With r²SCAN+rVV10, we obtain for the 2D heterostructure Mo$_{x}$W$_{1-x}$S$_{2}$ (x = 0.5)/HfSSe an adhesion energy of 15.92 meV/Å^2, a van der Waals gap of 3.398 angstrom and an interface dipole potential step of -0.022 eV.